At the r2SCAN level, tetragonal yttrium manganese iridium silicide YMnIrSi2 in No. 119 shows a states at the Fermi level per eV per atom of its element (Y 4d) of 0.37, a states at the Fermi level per eV per atom of its element (Mn 3d) of 0.40, a states at the Fermi level per eV per atom of its element (Ir 5d) of 0.32 and a states at the Fermi level per eV per atom of its element (Si 3p) of 0.15.

At the r2SCAN+rVV10 level, monoclinic intermetallic Ba4RhAu in No. 15 shows a states at the Fermi level per eV per atom of its element (Ba 5d) of 0.55, a states at the Fermi level per eV per atom of its element (Rh 4d) of 0.10 and a states at the Fermi level per eV per atom of its element (Au 5d) of 0.012.